Computed values

When CaLa2Sb2 (space group No. 127) is calculated with r2SCAN, the unit cell volume is 326.5 Å³ and the number of atoms in the cell is 10.

When Na3LiTi4Ir4Sn4 (space group No. 215) is calculated with r2SCAN, the unit cell volume is 262.8 Å³ and the number of formula units Z is 1.

When ZrTi2N3I3 (space group No. 59) is calculated with r2SCAN+rVV10, the unit cell volume is 396.2 Å³ and the number of formula units Z is 2.

We ran Stillinger-Weber (force field) on ZnCdTe2 (space group P-4m2) and found that its unit cell volume (4 atoms) is 124.2 Å³ and its volume per atom is 31.05 Å³.

We ran PET-OMAD-S (machine-learned potential) on CsNa2YCl6 (space group R3) and found that its unit cell volume (hexagonal axes) is 877.6 Å³ and its number of formula units Z is 3.

We ran r2SCAN+rVV10 on VTaCSe2 (space group No. 156) and found that its unit cell volume (5 atoms) is 80.68 Å³.

We ran PBEsol on Tl2CdTe2 (space group P21/m) and found that its unit cell volume is 342.1 Å³ and its number of formula units Z is 2.

When cotunnite-type SnCl2 (space group Pnma) is calculated with r2SCAN+D4, the unit cell volume is 322.8 Å³ and the number of formula units Z is 4.

When CaLa2Hg3 (space group No. 123) is calculated with PBEsol, the unit cell volume is 165.3 Å³ and the number of atoms in the cell is 6.

We ran r2SCAN on kappa-phase Hf9Mo4Ge and found that its unit cell volume (28 atoms) is 562.8 Å³ and its volume per atom is 20.10 Å³.

When Au2ZrOSe4 (space group P63/mmc) is calculated with r2SCAN+rVV10, the unit cell volume is 311.2 Å³, the number of formula units Z is 2 and the volume per atom is 19.45 Å³.

When AcNiGa2 (space group No. 65) is calculated with r2SCAN, the unit cell volume (Z = 4) is 337.9 Å³ and the volume per atom is 21.12 Å³.

When Ge6S2SeTe3 (space group No. 47) is calculated with PET-OMAD-S (machine-learned potential), the unit cell volume (Z = 1) is 276.3 Å³ and the volume per atom is 23.02 Å³.

When Y5Ir2O12 (space group No. 12) is calculated with r2SCAN, the unit cell volume is 503.1 Å³ and the number of formula units Z is 2.

When La4Fe3O12 (space group C2) is calculated with r2SCAN+U, the unit cell volume is 528.6 Å³ and the number of formula units Z is 2.

When In4GaAs5 (space group I-4) is calculated with PET-MAD-S 1.6 (machine-learned potential), the unit cell volume is 544.2 Å³ and the number of formula units Z is 2.

When Y2CuAl3 (space group No. 8) is calculated with r2SCAN+SOC, the unit cell volume (12 atoms) is 243.3 Å³.

When TaAl8 (space group I4/mmm) is calculated with SevenNet-0 (machine-learned potential), the unit cell volume is 290.2 Å³ and the number of formula units Z is 2.

We ran PBEsol on Ce2PdGe (space group No. 11) and found that its unit cell volume (8 atoms) is 185.1 Å³ and its volume per atom is 23.14 Å³.

We ran PBEsol on AgAlTeSe (space group No. 24) and found that its unit cell volume is 429.9 Å³, its number of formula units Z is 4 and its volume per atom is 26.87 Å³.

When NiRhPtZn (space group No. 216) is calculated with r2SCAN, the unit cell volume is 212.0 Å³ and the number of formula units Z is 4.

We ran PBE on ErAuSn (space group No. 216) and found that its unit cell volume (Z = 4) is 311.3 Å³.

When NiMnI4 (space group No. 166) is calculated with r2SCAN+U+rVV10, the unit cell volume (hexagonal axes) is 572.9 Å³ and the number of atoms in the cell is 18.

When W2MoSi6 (space group No. 21) is calculated with LDA, the unit cell volume is 235.1 Å³ and the number of atoms in the cell is 18.